Simulation summary

Within r2SCAN+U+rVV10, β-copper tetraborate is found to have a magnetic moment per atom of 0.0 μB per atom.
Within r2SCAN+DMFT at 600 K with a fixed double counting, Mn3Co4Al [I4/mmm] is found to have a magnetic-ion share of the DMFT DOS at the gap edge where that share is smaller (0 if gapless or if a wide band sets the gap) of 0.00 %.
Within r2SCAN+rVV10 shifted to the HSE06 gap, Tl5Se2Cl [P4/ncc] is found to have a calculated offset of the absorption onset above the band gap of 0.33 eV, a photon energy at which the direct absorption coefficient reaches 10 μm⁻¹ of 2.02 eV, a 589 nm absorption coefficient due to k-conserving transitions of 12 per μm and a η_max of an ideal 0.5 μm thick solar cell (direct transitions only) of 16.1 %.
Within DFT-r2SCAN, the barium lanthanum copper fluoride BaLaCuF7 [P-1] is found to have a ρ of 5.37 g/cm³ and a cohesive energy of the solid of 5.21 eV atom⁻¹.